Simulation summary

formula  symmetry  case  functional  result
GdFe2H6  Fm-3m  element: H  PET-OMat, harmonic, on a structure that the potential relaxed and DFT didn't  first phononic band gap edge ratio from a machine-learned interatomic potential (upper/lower, 1 when there is no gap) 1.22; zero-point vibrational energy (ZPVE) from a machine-learning interatomic potential 119.8 meV atom⁻¹; S_vib (298 K, MLIP) 130.5 J/(mol K); average vibrational frequency of H from a machine-learning potential 875 cm-1; mean force constant of H from a machine-learned potential 57 N/m; 1D u_rms (H, 0 K, ML potential) 0.1647 Å
monoclinic Ca5MgP4  #11  -  a learned potential, harmonic, on a structure that the potential relaxed and DFT didn't  first phononic band gap edge ratio from a machine-learned interatomic potential (upper/lower, 1 when there is no gap) 1; zero-point vibrational energy (ZPVE) from a machine-learning interatomic potential 38.1 meV atom⁻¹; S_vib (298 K, MLIP) 283 J/(mol K)
rhombohedral ZrV2H3  #166  element: H  a learned potential, harmonic, on a structure that the potential relaxed and DFT didn't  first phononic band gap edge ratio from a machine-learned interatomic potential (upper/lower, 1 when there is no gap) 3.4; zero-point vibrational energy (ZPVE) from a machine-learning interatomic potential 146.1 meV atom⁻¹; S_vib (298 K, MLIP) 88.2 J/(mol K); average vibrational frequency of H from a machine-learning potential 1364 cm-1; 1D u_rms (H, 298 K, ML potential) 0.127 Å
MgNi2P2  I4/mmm  -  a learned potential, harmonic, on a structure that the potential relaxed and DFT didn't  first phononic band gap edge ratio from a machine-learned interatomic potential (upper/lower, 1 when there is no gap) 1.3; zero-point vibrational energy (ZPVE) from a machine-learning interatomic potential 43.0 meV atom⁻¹; S_vib (298 K, MLIP) 134.0 J/(mol K)
CsCuS  Cmcm  element: Cu  PET-OMAD, harmonic (on a structure that the potential relaxed and DFT didn't)  first phononic band gap edge ratio from a machine-learned interatomic potential (upper/lower, 1 when there is no gap) 1.48; zero-point vibrational energy (ZPVE) from a machine-learning interatomic potential 25.2 meV atom⁻¹; S_vib (298 K, MLIP) 135.0 J/(mol K); harmonic heat capacity at 298 K by a learned potential 70.5 J/(mol K); average vibrational frequency of Cu from a machine-learning potential 145 cm-1; 1D u_rms (Cu, 298 K, ML potential) 0.154 Å
RbAgSe  P63/mmc  element: Rb  a learned potential, harmonic, on a structure that the potential relaxed and DFT didn't  first phononic band gap edge ratio from a machine-learned interatomic potential (upper/lower, 1 when there is no gap) 1.27; zero-point vibrational energy (ZPVE) from a machine-learning interatomic potential 18.2 meV atom⁻¹; S_vib (298 K, MLIP) 140.7 J/(mol K); average vibrational frequency of Rb from a machine-learning potential 79 cm-1; 1D u_rms (Rb, 298 K, ML potential) 0.134 Å
Tl2YCuS3  R3m  element: Cu  PET-OMAD, harmonic (on a structure that the potential relaxed and DFT didn't)  first phononic band gap edge ratio from a machine-learned interatomic potential (upper/lower, 1 when there is no gap) 1.09; zero-point vibrational energy (ZPVE) from a machine-learning interatomic potential 26.1 meV atom⁻¹; S_vib (298 K, MLIP) 293.3 J/(mol K); harmonic heat capacity at 298 K by a learned potential 165.9 J/(mol K); average vibrational frequency of Cu from a machine-learning potential 118 cm-1; 1D u_rms (Cu, 298 K, ML potential) 0.128 Å
Re2O5  Cmmm  -  a learned potential, harmonic, on a structure that the potential relaxed and DFT didn't  first phononic band gap edge ratio from a machine-learned interatomic potential (upper/lower, 1 when there is no gap) 1.08; zero-point vibrational energy (ZPVE) from a machine-learning interatomic potential 77.4 meV atom⁻¹; S_vib (298 K, MLIP) 114.1 J/(mol K)
KIrTe2  P-3m1  element: Te  a learned potential, harmonic, on a structure that the potential relaxed and DFT didn't  first phononic band gap edge ratio from a machine-learned interatomic potential (upper/lower, 1 when there is no gap) 1; zero-point vibrational energy (ZPVE) from a machine-learning interatomic potential 24.6 meV atom⁻¹; S_vib (298 K, MLIP) 153.6 J/(mol K); average vibrational frequency of Te from a machine-learning potential 136 cm-1; 1D u_rms (Te, 298 K, ML potential) 0.082 Å
monoclinic (H3O)Cl·H2O  #6  -  PET-MAD, harmonic (on a structure that the potential relaxed and DFT didn't)  first phononic band gap edge ratio from a machine-learned interatomic potential (upper/lower, 1 when there is no gap) 1.66; zero-point vibrational energy (ZPVE) from a machine-learning interatomic potential 204.4 meV atom⁻¹; S_vib (298 K, MLIP) 119.2 J/(mol K); harmonic heat capacity at 298 K by a learned potential 94.4 J/(mol K)
Cs2PtO  P4/mmm  -  PET-MAD, harmonic (on a structure that the potential relaxed and DFT didn't)  first phononic band gap edge ratio from a machine-learned interatomic potential (upper/lower, 1 when there is no gap) 1.69; zero-point vibrational energy (ZPVE) from a machine-learning interatomic potential 24.2 meV atom⁻¹; S_vib (298 K, MLIP) 201.6 J/(mol K); harmonic heat capacity at 298 K by a learned potential 93.6 J/(mol K)
RbNaB2F8  R-3m  element: Na  a learned potential, harmonic, on a structure that the potential relaxed and DFT didn't  first phononic band gap edge ratio from a machine-learned interatomic potential (upper/lower, 1 when there is no gap) 1.21; zero-point vibrational energy (ZPVE) from a machine-learning interatomic potential 76.7 meV atom⁻¹; S_vib (298 K, MLIP) 299 J/(mol K); average vibrational frequency of Na from a machine-learning potential 161 cm-1
K2NbClF6  Fmm2  -  PET-OMat, harmonic (on a structure that the potential relaxed and DFT didn't)  first phononic band gap edge ratio from a machine-learned interatomic potential (upper/lower, 1 when there is no gap) 1.19; zero-point vibrational energy (ZPVE) from a machine-learning interatomic potential 43.4 meV atom⁻¹; S_vib (298 K, MLIP) 322 J/(mol K); harmonic heat capacity at 298 K by a learned potential 217 J/(mol K)
tetragonal BaSr4O5  #139  -  a learned potential, harmonic, on a structure that the potential relaxed and DFT didn't  first phononic band gap edge ratio from a machine-learned interatomic potential (upper/lower, 1 when there is no gap) 1; zero-point vibrational energy (ZPVE) from a machine-learning interatomic potential 39.5 meV atom⁻¹; S_vib (298 K, MLIP) 288 J/(mol K)
rhombohedral TlCaI3  #161  -  a learned potential, harmonic, on a structure that the potential relaxed and DFT didn't  first phononic band gap edge ratio from a machine-learned interatomic potential (upper/lower, 1 when there is no gap) 1.47; zero-point vibrational energy (ZPVE) from a machine-learning interatomic potential 14.6 meV atom⁻¹; S_vib (298 K, MLIP) 279.0 J/(mol K)
orthorhombic Gd2IrPtH4  #38  element: H  a learned potential, harmonic, on a structure that the potential relaxed and DFT didn't  first phononic band gap edge ratio from a machine-learned interatomic potential (upper/lower, 1 when there is no gap) 5.09; zero-point vibrational energy (ZPVE) from a machine-learning interatomic potential 121.1 meV atom⁻¹; S_vib (298 K, MLIP) 176.8 J/(mol K); average vibrational frequency of H from a machine-learning potential 1192 cm-1; 1D u_rms (H, 298 K, ML potential) 0.139 Å
PuCrH9  P-6m2  -  PET-OMat, harmonic (on a structure that the potential relaxed and DFT didn't)  first phononic band gap edge ratio from a machine-learned interatomic potential (upper/lower, 1 when there is no gap) 1.36; zero-point vibrational energy (ZPVE) from a machine-learning interatomic potential 182.0 meV atom⁻¹; S_vib (298 K, MLIP) 94 J/(mol K); harmonic heat capacity at 298 K by a learned potential 96 J/(mol K)
orthorhombic HfTiH3  #67  element: H  PET-OMat, harmonic (on a structure that the potential relaxed and DFT didn't)  first phononic band gap edge ratio from a machine-learned interatomic potential (upper/lower, 1 when there is no gap) 4.02; zero-point vibrational energy (ZPVE) from a machine-learning interatomic potential 149.5 meV atom⁻¹; S_vib (298 K, MLIP) 73.0 J/(mol K); harmonic heat capacity at 298 K by a learned potential 54.5 J/(mol K); average vibrational frequency of H from a machine-learning potential 1232 cm-1; 1D u_rms (H, 298 K, ML potential) 0.135 Å
tetragonal Ba4SrO5  #139  -  a learned potential, harmonic, on a structure that the potential relaxed and DFT didn't  first phononic band gap edge ratio from a machine-learned interatomic potential (upper/lower, 1 when there is no gap) 1; zero-point vibrational energy (ZPVE) from a machine-learning interatomic potential 33.2 meV atom⁻¹; S_vib (298 K, MLIP) 335 J/(mol K)
tetragonal BaHg4Se5  #115  element: Ba  PET-MAD, harmonic (on a structure that the potential relaxed and DFT didn't)  first phononic band gap edge ratio from a machine-learned interatomic potential (upper/lower, 1 when there is no gap) 1; zero-point vibrational energy (ZPVE) from a machine-learning interatomic potential 17.6 meV atom⁻¹; S_vib (298 K, MLIP) 506 J/(mol K); harmonic heat capacity at 298 K by a learned potential 244 J/(mol K); average vibrational frequency of Ba from a machine-learning potential 66 cm-1
cubic IrBe2Zn  #225  element: Zn  a learned potential, harmonic, on a structure that the potential relaxed and DFT didn't  first phononic band gap edge ratio from a machine-learned interatomic potential (upper/lower, 1 when there is no gap) 1.85; zero-point vibrational energy (ZPVE) from a machine-learning interatomic potential 50.5 meV atom⁻¹; S_vib (298 K, MLIP) 103.2 J/(mol K); average vibrational frequency of Zn from a machine-learning potential 164 cm-1; 1D u_rms (Zn, 298 K, ML potential) 0.081 Å
monoclinic PdPtGe2Se2  #4  -  a learned potential, harmonic, on a structure that the potential relaxed and DFT didn't  first phononic band gap edge ratio from a machine-learned interatomic potential (upper/lower, 1 when there is no gap) 1; zero-point vibrational energy (ZPVE) from a machine-learning interatomic potential 34.0 meV atom⁻¹; S_vib (298 K, MLIP) 184.2 J/(mol K)
beta-Pd2As  -  -  a learned potential, harmonic, on a structure that the potential relaxed and DFT didn't  first phononic band gap edge ratio from a machine-learned interatomic potential (upper/lower, 1 when there is no gap) 1.1; zero-point vibrational energy (ZPVE) from a machine-learning interatomic potential 24.9 meV atom⁻¹; S_vib (298 K, MLIP) 117.3 J/(mol K)
hexagonal Sc7Zr3Si6  #189  -  PET-MAD, harmonic, on a structure that the potential relaxed and DFT didn't  first phononic band gap edge ratio from a machine-learned interatomic potential (upper/lower, 1 when there is no gap) 1; zero-point vibrational energy (ZPVE) from a machine-learning interatomic potential 38.6 meV atom⁻¹; S_vib (298 K, MLIP) 443 J/(mol K)
orthorhombic Li2MnF4  #41  -  a learned potential, harmonic, on a structure that the potential relaxed and DFT didn't  first phononic band gap edge ratio from a machine-learned interatomic potential (upper/lower, 1 when there is no gap) 1; zero-point vibrational energy (ZPVE) from a machine-learning interatomic potential 57.1 meV atom⁻¹; S_vib (298 K, MLIP) 149.8 J/(mol K)
orthorhombic Re3SnAs3P3  #42  element: Sn  a learned potential, harmonic, on a structure that the potential relaxed and DFT didn't  first phononic band gap edge ratio from a machine-learned interatomic potential (upper/lower, 1 when there is no gap) 1.04; zero-point vibrational energy (ZPVE) from a machine-learning interatomic potential 42.8 meV atom⁻¹; S_vib (298 K, MLIP) 260 J/(mol K); average vibrational frequency of Sn from a machine-learning potential 158 cm-1; 1D u_rms (Sn, 298 K, ML potential) 0.061 Å
monoclinic ReO2Cl2  #12  -  a learned potential, harmonic, on a structure that the potential relaxed and DFT didn't  first phononic band gap edge ratio from a machine-learned interatomic potential (upper/lower, 1 when there is no gap) 1.1; zero-point vibrational energy (ZPVE) from a machine-learning interatomic potential 56.6 meV atom⁻¹; S_vib (298 K, MLIP) 133.5 J/(mol K)
monoclinic OsSbP  #14  element: Sb  a learned potential, harmonic, on a structure that the potential relaxed and DFT didn't  first phononic band gap edge ratio from a machine-learned interatomic potential (upper/lower, 1 when there is no gap) 1.03; zero-point vibrational energy (ZPVE) from a machine-learning interatomic potential 41.8 meV atom⁻¹; S_vib (298 K, MLIP) 81.6 J/(mol K); average vibrational frequency of Sb from a machine-learning potential 172 cm-1; 1D u_rms (Sb, 298 K, ML potential) 0.057 Å
orthorhombic BiIrWO6  #33  -  a learned potential, harmonic, on a structure that the potential relaxed and DFT didn't  first phononic band gap edge ratio from a machine-learned interatomic potential (upper/lower, 1 when there is no gap) 1.02; zero-point vibrational energy (ZPVE) from a machine-learning interatomic potential 67.3 meV atom⁻¹; S_vib (298 K, MLIP) 188.1 J/(mol K)
ScBSe3  C2/m  element: B  a learned potential, harmonic, on a structure that the potential relaxed and DFT didn't  first phononic band gap edge ratio from a machine-learned interatomic potential (upper/lower, 1 when there is no gap) 1.1; zero-point vibrational energy (ZPVE) from a machine-learning interatomic potential 46.0 meV atom⁻¹; S_vib (298 K, MLIP) 148.5 J/(mol K); average vibrational frequency of B from a machine-learning potential 569 cm-1; 1D u_rms (B, 298 K, ML potential) 0.102 Å
hexagonal NaYPt2As2  #194  -  a learned potential, harmonic, on a structure that the potential relaxed and DFT didn't  first phononic band gap edge ratio from a machine-learned interatomic potential (upper/lower, 1 when there is no gap) 1.12; zero-point vibrational energy (ZPVE) from a machine-learning interatomic potential 24.4 meV atom⁻¹; S_vib (298 K, MLIP) 244.8 J/(mol K)
tetragonal RbCdVSe4  #82  element: Rb  a learned potential, harmonic, on a structure that the potential relaxed and DFT didn't  first phononic band gap edge ratio from a machine-learned interatomic potential (upper/lower, 1 when there is no gap) 1.05; zero-point vibrational energy (ZPVE) from a machine-learning interatomic potential 25.7 meV atom⁻¹; S_vib (298 K, MLIP) 306.6 J/(mol K); average vibrational frequency of Rb from a machine-learning potential 54 cm-1; 1D u_rms (Rb, 298 K, ML potential) 0.264 Å